Computed values

Task: estimate the DFT (r2SCAN) result for Y5Tl3 (P63/mcm).
Answer: CIELAB lightness 76, colour coordinate b* 9 and chroma (C*_ab) 10

Task: estimate the DFT (r2SCAN) result for Hf5PdSn3 (No. 193).
Answer: CIELAB lightness 75, a* coordinate in CIELAB color space 1, colour coordinate b* 2 and chroma (C*_ab) 2

Q: What does r²SCAN+rVV10 give for Sr2Pd3InSb4 (No. 115)?
A: The CIELAB lightness is 70, the a* coordinate in CIELAB color space is 1, the colour coordinate b* is -1 and the chroma (C*_ab) is 2.

Q: What does DFT (r2SCAN) give for Sc3Ru (No. 62)?
A: The CIELAB lightness is 77, the a* coordinate in CIELAB color space is -1, the colour coordinate b* is -1 and the chroma (C*_ab) is 1.

Task: estimate the DFT (r2SCAN) result for MgIr2Ge (No. 63).
Answer: CIELAB lightness 77, a* coordinate in CIELAB color space 1, colour coordinate b* 2 and chroma (C*_ab) 2

Task: estimate the DFT (r2SCAN) result for LaPd5P (P4/mmm).
Answer: CIELAB lightness 77, a* coordinate in CIELAB color space -5, colour coordinate b* 6 and chroma (C*_ab) 8

Q: What does DFT (r2SCAN) give for Sc8CO3N4 (No. 166)?
A: The CIELAB lightness is 49, the a* coordinate in CIELAB color space is -8, the colour coordinate b* is -7 and the chroma (C*_ab) is 10.

Q: What does DFT (r2SCAN) give for TaW6Mo5 (Immm)?
A: The CIELAB lightness is 80, the a* coordinate in CIELAB color space is 1, the colour coordinate b* is 1 and the chroma (C*_ab) is 1.

Task: estimate the DFT (r2SCAN) result for Ca2MgRh4As3 (No. 115).
Answer: CIELAB lightness 79, a* coordinate in CIELAB color space -4, colour coordinate b* 8 and chroma (C*_ab) 9

Task: estimate the DFT (r2SCAN) result for NbPdPtAl (No. 99).
Answer: CIELAB lightness 76, a* coordinate in CIELAB color space 3, colour coordinate b* 7 and chroma (C*_ab) 8

Q: What does r²SCAN+rVV10 give for Sb4S3 (No. 166)?
A: The CIELAB lightness is 78, the a* coordinate in CIELAB color space is -2, the colour coordinate b* is -1 and the chroma (C*_ab) is 2.

Q: What does DFT (r2SCAN) give for CaCu2GaSi (No. 44)?
A: The CIELAB lightness is 77, the a* coordinate in CIELAB color space is -3, the colour coordinate b* is 0.00 and the chroma (C*_ab) is 3.

Task: estimate the DFT (r2SCAN) result for CrMnP (No. 189).
Answer: CIELAB lightness 74, a* coordinate in CIELAB color space 3, colour coordinate b* 4 and chroma (C*_ab) 5

Task: estimate the DFT (r2SCAN) result for Sr2AgSn (No. 123).
Answer: CIELAB lightness 77, a* coordinate in CIELAB color space 0.00, colour coordinate b* 3 and chroma (C*_ab) 3

Task: estimate the DFT (r2SCAN) result for YbRh2SiP (No. 107).
Answer: CIELAB lightness 75, a* coordinate in CIELAB color space 1, colour coordinate b* 7 and chroma (C*_ab) 7

Q: What does DFT (r2SCAN) give for NbN (No. 225)?
A: The CIELAB lightness is 96, the a* coordinate in CIELAB color space is -1, the colour coordinate b* is 2 and the chroma (C*_ab) is 2.

Q: What does DFT (r2SCAN) give for LaScPd2Si2 (No. 164)?
A: The CIELAB lightness is 71, the a* coordinate in CIELAB color space is 0.00, the colour coordinate b* is -2 and the chroma (C*_ab) is 2.

Q: What does DFT (r2SCAN) give for HfAuB (No. 63)?
A: The CIELAB lightness is 74, the a* coordinate in CIELAB color space is 4, the colour coordinate b* is 4 and the chroma (C*_ab) is 5.

Task: estimate the DFT (r2SCAN) result for La6CoRh2Ir (No. 146).
Answer: CIELAB lightness 76, a* coordinate in CIELAB color space -1, colour coordinate b* 1 and chroma (C*_ab) 1

Task: estimate the DFT (r2SCAN) result for Rh2ZnIn2 (No. 71).
Answer: CIELAB lightness 78, a* coordinate in CIELAB color space -1, colour coordinate b* 10 and chroma (C*_ab) 10

Task: estimate the DFT (r2SCAN) result for La2Pt3GeSi4 (No. 115).
Answer: CIELAB lightness 77, a* coordinate in CIELAB color space 1, colour coordinate b* 4 and chroma (C*_ab) 4

Task: estimate the DFT (r2SCAN) result for MgPdZn4 (No. 216).
Answer: CIELAB lightness 82, a* coordinate in CIELAB color space 0.00, colour coordinate b* -2 and chroma (C*_ab) 3

Q: What does DFT (r2SCAN) give for Y4PdSn3 (No. 25)?
A: The CIELAB lightness is 71, the a* coordinate in CIELAB color space is 2, the colour coordinate b* is 1 and the chroma (C*_ab) is 3.

Q: What does DFT (r2SCAN) give for Ti6AlBi2 (No. 189)?
A: The CIELAB lightness is 74, the a* coordinate in CIELAB color space is 1, the colour coordinate b* is -3 and the chroma (C*_ab) is 3.

Q: What does DFT (r2SCAN) give for Sr2Pd7Al12 (No. 174)?
A: The CIELAB lightness is 78, the a* coordinate in CIELAB color space is 3, the colour coordinate b* is 6 and the chroma (C*_ab) is 7.

Q: What does DFT (r2SCAN) give for Mg2Pt5Sn (Pbam)?
A: The CIELAB lightness is 86, the a* coordinate in CIELAB color space is 0.00, the colour coordinate b* is 6 and the chroma (C*_ab) is 6.

Q: What does DFT (r2SCAN) give for RhIr3ZnB3 (Pmmm)?
A: The CIELAB lightness is 72, the a* coordinate in CIELAB color space is 2, the colour coordinate b* is -1 and the chroma (C*_ab) is 2.

Q: What does DFT (r2SCAN) give for YScGa (No. 189)?
A: The CIELAB lightness is 76, the a* coordinate in CIELAB color space is 4, the colour coordinate b* is 8 and the chroma (C*_ab) is 9.

Task: estimate the DFT (r2SCAN) result for Ta3Nb4Pd (No. 47).
Answer: CIELAB lightness 82, a* coordinate in CIELAB color space -1, colour coordinate b* 6 and chroma (C*_ab) 7

Task: estimate the DFT (r2SCAN) result for Zr2Ti2C3 (No. 12).
Answer: CIELAB lightness 72, a* coordinate in CIELAB color space -2, colour coordinate b* 3 and chroma (C*_ab) 4

Q: What does DFT (r2SCAN) give for CuAg2Au (No. 99)?
A: The CIELAB lightness is 89, the a* coordinate in CIELAB color space is 5, the colour coordinate b* is 18 and the chroma (C*_ab) is 19.

Q: What does DFT (r2SCAN) give for TiFeAl5 (No. 123)?
A: The CIELAB lightness is 74, the a* coordinate in CIELAB color space is 4, the colour coordinate b* is 3 and the chroma (C*_ab) is 5.